Calculated properties

compound & symmetry & method & result \\
\hline
Nd$_{2}$IrAg & P2$_{1}$/m & DFT (PBEsol) & unit cell volume (8 atoms) 191.2 Å³ \\
CsTl$_{2}$VSe$_{4}$ & I-42m & r2SCAN+rVV10 & unit cell volume 507.7 Å³; number of formula units Z 2; volume per atom 31.73 Å³ \\
Li$_{2}$InFeO$_{4}$ & I-4m2 & SevenNet-0 (machine-learned potential) & unit cell volume 166.0 Å³; number of atoms in the cell 16; volume per atom 10.38 Å³ \\
PdHfSe2 & P-3m1 & r2SCAN+rVV10 & cell volume V (Z = 1) 77.80 Å³ \\